Computed values

Cu2SnSe2S (Cmc21, #36) by HSE06+D3 → magnetic moment 0.00 μB/formula unit
GaTi3VSe8 (R3m, #160) by r2SCAN meta-GGA → magnetic moment 2.00 μB/formula unit